Calculated properties

Q: What does r2SCAN give for Ag5Au4Zn2 [P2/m, no. 10]?
A: The density of states at the Fermi level is 0.26 per eV per atom.

Q: What does rev-vdW-DF2 give for Ti4S2Se5Te [P3m1, no. 156]?
A: The ΔHf is -1.2 eV per atom.